First-principles data

## TiSi (space group Cmmm)
PBEsol results
unit cell volume: 56.38 Å³
number of atoms in the cell: 4

## PtNi3S6 (space group R3, #146)
PBEsol results
unit cell volume (hexagonal axes, Z = 3): 450.8 Å³
volume per atom: 15.03 Å³

## KAmAsS4 (space group P21/m, #11)
r²SCAN+rVV10 results
unit cell volume (Z = 2): 361.6 Å³
volume per atom: 25.83 Å³

## Ni5Rh2Pt5 (space group C2/m, #12)
r2SCAN results
unit cell volume: 319.9 Å³
number of atoms in the cell: 24

## Ir2GeSi (space group Pmn21, #31)
PBEsol results
unit cell volume (8 atoms): 117.7 Å³

## CaFeOSe (space group Cmc21, #36)
r2SCAN results
unit cell volume (16 atoms): 300.6 Å³
volume per atom: 18.79 Å³

## K2AgGa3F12 (space group R-3m, #166)
r2SCAN results
unit cell volume (hexagonal axes, 54 atoms): 780.8 Å³
volume per atom: 14.46 Å³

## CHf2O6 (space group C222, #21)
MACE-MPA-0 (machine-learned potential) results
unit cell volume (18 atoms): 317.4 Å³

## CuAgCl2 (space group P-4m2, #115)
r2SCAN results
unit cell volume (4 atoms): 89.90 Å³

## TaNb3Co8 (space group Imm2, #44)
PBEsol results
unit cell volume: 587.4 Å³
number of atoms in the cell: 48

## Mg2CuSn (space group P4/mmm, #123)
vdW-DF3-opt2 results
unit cell volume (4 atoms): 77.64 Å³

## Cd2ZnTe3 (space group C2, #5)
Stillinger-Weber (force field) results
unit cell volume: 768.2 Å³
number of formula units Z: 4

## Na3CoO(CO3)2 (space group P-1, #2)
HSE06 results
unit cell volume (Z = 1): 162.2 Å³

## BaBeTe2 (space group P3m1, #156)
PBEsol results
unit cell volume: 140.4 Å³
number of atoms in the cell: 4
volume per atom: 35.10 Å³

## Ti3InN (space group Cmmm, #65)
r2SCAN results
unit cell volume (20 atoms): 305.4 Å³
volume per atom: 15.27 Å³

## AsI3 (space group R-3, #148)
rev-vdW-DF2 results
remark: it relaxed far from the starting structure
unit cell volume (hexagonal axes): 886.1 Å³
number of atoms in the cell: 24

## NaCl-type MgSe
PBEsol results
unit cell volume: 161.7 Å³
number of atoms in the cell: 8

## Pt4Ta3Nb (space group I4/mmm)
r²SCAN+D3(BJ) results
unit cell volume (16 atoms): 254.8 Å³

## Er3Sb2Te (space group P-3m1)
PBEsol results
unit cell volume: 175.2 Å³
number of formula units Z: 1

## TaV3C4 (space group Pm-3m)
r2SCAN results
unit cell volume (Z = 1): 76.67 Å³

## Pd2Te3 (space group R-3, #148)
r2SCAN results
unit cell volume (hexagonal axes): 736.8 Å³
number of formula units Z: 6

## Mo3C (space group Immm, #71)
r²SCAN+rVV10 results
unit cell volume: 105.7 Å³
number of formula units Z: 2

## ZnSnP2 (space group P-4m2, #115)
LAK results
unit cell volume: 93.95 Å³
number of atoms in the cell: 4

## RbLiGeF6 (space group P312)
LAK results
unit cell volume: 136.5 Å³
number of atoms in the cell: 9